DFT results

MACE-MPA-0 (machine-learned potential) predicts that Co₆TiGe₆ (P6/mmm) has a unit-cell volume of 170.9 Å³, a number of atoms in the cell of 13 and a volume per atom of 13.14 Å³. r²SCAN predicts that half-Heusler ZrIrAs (F-43m) has a unit-cell volume of 229.6 Å³ and a number of formula units Z of 4. PET-OMat-S+D3(BJ) (machine-learned potential) gives LiLuSSe (C2/m) a conventional cell volume of 348.0 Å³, a number of atoms in the cell of 16 and a volume per atom of 21.75 Å³. r²SCAN+D3(BJ) gives H2SO3 (P1) a volume of the unit cell of 124.7 Å³ and a number of atoms in the cell of 12.